Fe2ZrO5 in Cmcm by r2SCAN+U => B_0 169 GPa
Sr2Cu4Ga3Al in P-4m2 by r²SCAN => zz component of the Sr electric-field-gradient tensor in its principal axis system 0.97 ×10²¹ V/m², EFG asymmetry (Sr) 0.67, absolute value of eQV_zz/h at the strontium nucleus 7.12 MHz, max. NQR freq. (Sr) 1.14 MHz, zz component of the Al electric-field-gradient tensor in its principal axis system -1.37 ×10²¹ V/m², EFG asymmetry (Al) 0.00
Pnma YScO3(001) on Pbam PbZrO3(100) by r2SCAN+rVV10 => interface separation energy 1.11 J/m^2, minimum atom–atom distance between film and substrate 2.13 Å, interface dipole Δ -0.593 eV
RhPS in P213 by r²SCAN => electron DOS mass m_de 9.4 m0, effective density of states at the conduction band edge at 300 K 7.2e+20 cm^-3, CB1–CB2 separation 0.04 eV, m_h 0.46 m0, hole DOS effective mass 2.5 m0, valence-band effective DOS at 300 K 1e+20 cm^-3
Sc2TeS2 in Immm, interstitial Sc by r2SCAN+rVV10 with HSE06 band edges (remark: further charges may be stable) => ε(+3/+2) − E_v 0.76 eV, E_c − ε(+3/+2) 0.77 eV
wurtzite AlN in P63mc, La_Al center by DD-RSH-CAM (remark: further charges may be stable) => emission linewidth at 300 K for electron capture by the +1 charge state 0.62 eV
Li2W2O7 in P-1, H_i center by DD-RSH-CAM => ε(+1/0) − E_v 4.38 eV, E_c − ε(+1/0) 2.50 eV, ε(0/-1) − E_v 6.25 eV, E_c − ε(0/-1) 0.63 eV
MgAu2Al in Cm by vdW-DF3-opt1 => mean density of states in a window of roughly ±0.2 eV centred on E_F 0.232 states/eV per atom, average electron speed at the Fermi level 10.43 10⁵ m/s